thallium platinum iodide Tl2PtI6 [Fm-3m, #225] / r²SCAN with spin-orbit coupling / conduction-band-edge spin splitting calculated with r²SCAN: 0.000 meV / VB-edge spin splitting Δ_v from r2SCAN: 0.000 meV / r2SCAN k-linear spin-splitting coefficient at the CBM: 0.00 eV Å / coefficient of the k-linear term in the valence-band-edge spin splitting calculated with r2SCAN: 0.00 eV Å
KGeAs [P63mc, #186] / r²SCAN+rVV10 / dielectric factor 1/ε_∞ − 1/ε_0 in the Fröhlich cooling rate: 0.0221
4H-lead iodide / r²SCAN, of the electrons alone / birefringence: 0.309 / refractive index n: 2.366 [experiment: PbI2 (P-3m1): refractive index 2.7]
CsCl-type YCu / DFT-PBEsol / volume per atom: 20.1 Å^3/atom